Computed values

MS2 gives MgHgSnPbP4 (I-4) (remark: doubtful: it includes the strain energy of another functional's geometry) a MgHgSn2P4–MgHgPb2P4 mixing energy (I-4 endmembers as reference) of 0.232 meV atom⁻¹.